DFT results

Formula  Symmetry  Case  Method  Result
ordered In0.5Al0.5O  No. 166  -  r2SCAN meta-GGA  V/N 11.7 Å^3/atom
RhPd6Ag  No. 123  -  r2SCAN meta-GGA  mean Rh Bader volume 14.8 Å^3; mean Pd Bader volume 15.2 Å^3; mean Ag Bader volume 15.0 Å^3
Co3Ni  No. 221  at 8 GPa  PBEsol+DMFT  largest paramagnetic-state d-shell local moment at long times 0.770 Bohr magnetons; max. d-shell μ_inst 1.599 Bohr magnetons; quasi-particle mass in units of the bare band mass 2.225
Hg2IrF6  No. 136  -  r²SCAN+rVV10  TC 3.1 K; TMF 4.1 K; paramagnetic Curie–Weiss temperature 4.1 K; magnon bandwidth 4.5 meV; spin wave stiffness D 13 meV Å²; exchange constant A 0.03 pJ/m